Computed values

formula & symmetry & method & result \\
\hline
CsLiNiF$_{6}$ (cesium lithium nickel fluoride) & P312, #149 & PET-OMAD-S (machine-learned potential) & conventional cell volume (9 atoms) 145.5 Å³ \\
InAlO$_{3}$ (indium aluminum oxide) & P6$_{3}$/mmc, #194 & SevenNet-0 (machine-learned potential) & cell volume (10 atoms) 112.6 Å³; volume per atom 11.26 Å³ \\
Zn$_{8}$S$_{2}$Se$_{3}$Te$_{3}$ & Pm, #6 & PET-MAD-S 1.6 (machine-learned potential) & unit cell volume 384.4 Å³; number of formula units Z 1 \\
WSi (tungsten silicide) & P4/nmm, #129 & LAK & unit-cell volume (Z = 2) 57.04 Å³ \\